Computed values

Crystal, Symmetry, Functional, Remark, Result
Sr4CoPd3, Amm2, DFT (r2SCAN), -, magnetic moment per formula unit 1.88 μB
VWO5, Amm2, DFT (PBE), another spin order may be lower, total magnetic moment per formula unit 0.82 μB
CoRuP, P4/nmm, DFT (r2SCAN), -, M_tot per f.u. 0.00 μ_B
Zn2SnAs2I2, P-4m2, r²SCAN+rVV10, -, magnetic moment 0.00 μB per formula unit
KDyO2, R-3m, hybrid DFT (HSE06), 4f moments left out, total magnetic moment per formula unit 0.00 μB
MnNi5, P-6m2, revTPSS, another spin order may be lower, net moment 5.57 μB/formula unit
Zn2Be5Se2I10, P1, DFT (r2SCAN), -, M_tot per f.u. 0.00 μ_B
LaGdAu2Ge2, P3m1, DFT (r2SCAN), -, magnetic moment per formula unit 0.00 μB
La2ScCo9, R-3m, DFT (r2SCAN), -, net magnetic moment 12.17 μB per formula unit
KCu2CrCl8, P-1, r²SCAN+U+rVV10, -, magnetic moment 0.00 μB per formula unit
RbGaSn2O6, C2/m, r²SCAN+rVV10, -, net magnetic moment 0.00 μB per formula unit
ZrVS2Se2, P-6m2, HSEsol, another spin order may be lower, magnetic moment 1.10 μB/formula unit
CaNbO3, Imma, DFT (r2SCAN), the magnetic order is undecided, magnetic moment 0.14 μB per formula unit
K2EuGeSe5, P2_1/c, DFT (PBEsol), in its own antiferromagnetic order, total spin moment 0.00 μB/formula unit
TaCrIr6, P4/mmm, DFT (PBEsol), another spin order may be lower, magnetic moment per formula unit 1.19 μB
MnCu4ZnGa2, P4/mmm, AM05, another spin order may be lower, net magnetic moment 3.24 μB per formula unit